Computed values

Ca2MgZn2 in C2/c by r2SCAN → abs(C$_{Q}$) for Mg 2.85 MHz, highest nuclear quadrupole resonance frequency of magnesium 0.763 MHz, electric field gradient (EFG) V$_{zz}$ at zinc nuclei 2.03 ×10²¹ V/m², Zn-site field-gradient asymmetry parameter 0.71, abs(C$_{Q}$) for Zn 5.98 MHz, highest nuclear quadrupole resonance frequency of zinc 1.66 MHz
CsZr2(AsO4)3 in R-3c by r2SCAN → abs(C$_{Q}$) for Zr 11.3 MHz, highest nuclear quadrupole resonance frequency of zirconium 3.40 MHz, electric field gradient (EFG) V$_{zz}$ at arsenic nuclei -1.93 ×10²¹ V/m², As-site field-gradient asymmetry parameter 0.20, abs(C$_{Q}$) for As 14.5 MHz, highest nuclear quadrupole resonance frequency of arsenic 7.29 MHz
K$_{2}$SrPbCl$_{6}$ in P2$_{1}$/c, monoclinic by r2SCAN+rVV10 → abs(C$_{Q}$) for Sr 5.67 MHz, highest nuclear quadrupole resonance frequency of strontium 0.908 MHz, electric field gradient (EFG) V$_{zz}$ at lead nuclei -2.85 ×10²¹ V/m², Pb-site field-gradient asymmetry parameter 0.87
Rb$_{2}$Pt$_{3}$S$_{4}$ in Fmmm, orthorhombic by r2SCAN+rVV10 → abs(C$_{Q}$) for S 6.60 MHz, highest nuclear quadrupole resonance frequency of sulfur 3.31 MHz